Simulation summary

crystal  symmetry  case  functional  result
KBrF2  R-3m  -  DFT (r2SCAN)  hole mass (in the ab plane) 3.7 m_e; hole mass (along c) 7.1 m_e
rhombohedral Ba₂CaB₆O₁₂  R3̄, #148  neutral O vacancy (VO), 18f (0.04, 0.21, 0.41), under oxygen-rich growth conditions  DFT (r2SCAN)  unrelaxed formation energy 6.92 eV; change of net moment 0.0 μB